compound  symmetry  theory  phonon entropy Sph(50 K) [J/(mol K)]  phonon entropy Sph(100 K) [J/(mol K)]  phonon entropy Sph(200 K) [J/(mol K)]  phonon entropy Sph(298 K) [J/(mol K)]  phonon entropy Sph(600 K) [J/(mol K)]  phonon entropy Sph(1000 K) [J/(mol K)]  expt.
L12 Pt3Ag  Pm-3m  r2SCAN  22.8  65.2  125.2  162.8  231.6  282.4  -
cubic perovskite BaRuO3  -  r2SCAN  7.0  29.5  78.5  117.5  196.5  258.5  -
Nd3NbO7  Pnma  r2SCAN  21  69  167  248  418  552  -
GdFeO3  Pnma  r²SCAN+U  7.0  25.5  67.5  104.0  181.0  242.5  -
Sr6Se5S  C2/m  r²SCAN+rVV10  55  178  355  468  674  826  -
Zn2MnSbO6  P1  r²SCAN+U  11  45  123  192  342  464  -
rhombohedral CsPbF3  -  r2SCAN  47.0  101.0  173.0  219.5  304.5  368.0  -
BeO  F-43m  r2SCAN  0.0  0.8  5.6  13.4  36.8  59.4  BeO (alpha, P63mc): standard entropy 13.77 J/(mol K) (298.15 K)